Computed values

With r2SCAN, we obtain for CaLa2MgNi (space group #123) an E_above_hull of 99 meV atom⁻¹, a cohesive energy of the solid of 3.34 eV atom⁻¹, an electronic density of states at the Fermi level N(EF) of 1.06 per eV per atom, an unrenormalised electronic heat capacity coefficient of 12.55 mJ/(mol K²) and a density ρ of 4.24 g/cm³.

With r2SCAN+rVV10, we obtain for Sr2Ag4Sb3As (space group #115) an E_above_hull of 54 meV atom⁻¹, a cohesive energy of the solid of 3.29 eV atom⁻¹, an electronic density of states at the Fermi level N(EF) of 0.30 per eV per atom, an unrenormalised electronic heat capacity coefficient of 7.1 mJ/(mol K²), a density ρ of 7.02 g/cm³ and a spin-orbit-corrected formation energy per atom of -0.484 eV atom⁻¹.

With r2SCAN+rVV10, we obtain for non-crystalline SiB0.065N0.234 (density 2.387 g/cm³) (remark: a learned potential made the glass) a vibrational entropy at 300 K of 2.06 k_B per atom and a zero point energy EZP of 75.4 meV atom⁻¹.

Calculations on TiAuGa2 (space group #123) with PBEsol+DMFT yield a γ of 5.116 mJ/(mol K²).

Calculations on Mn3Cr(PO4)4 (space group P1) with harmonic phonons (r2SCAN+U, with PBEsol+U's Born charges) yield a r2SCAN+U top-to-bottom frequency ratio of the first phonon gap (1 if gapless) of 1.08, an E_ZPE (r²SCAN+U) of 93.0 meV atom⁻¹, a lattice vibrational entropy at 298 K from r²SCAN+U harmonic phonons of 353 J/(mol K) and a CV at 298 K (harmonic, r²SCAN+U) of 384 J/(mol K).

Calculations on Zr3Si (space group P42/n) with r2SCAN yield a molar heat capacity at constant volume at 50 K of 25.2 J/(mol K), a molar heat capacity at constant volume at 100 K of 59.6 J/(mol K), a molar heat capacity at constant volume at 200 K of 85.2 J/(mol K), a molar heat capacity at constant volume at 298 K of 92.4 J/(mol K), a molar heat capacity at constant volume at 600 K of 98.0 J/(mol K) and a molar heat capacity at constant volume at 1000 K of 99.2 J/(mol K).

With PET-MAD, harmonic, on a structure that the potential relaxed and DFT didn't, we obtain for MgInN (space group #129) a MLIP ratio of the top to the bottom of the first phonon gap (1 if gapless) of 1.03, a zero-point energy from a machine-learned potential of 56.3 meV atom⁻¹ and a MLIP vibrational entropy S_vib at 298 K of 76.5 J/(mol K).

Calculations on Li5Cr2O8 (space group #2) with r2SCAN+U yield an E_above_hull of 47 meV atom⁻¹, an electronic density of states at the Fermi level N(EF) of 0.36 per eV per atom, an unrenormalised electronic heat capacity coefficient of 12.6 mJ/(mol K²) and a density ρ of 2.55 g/cm³.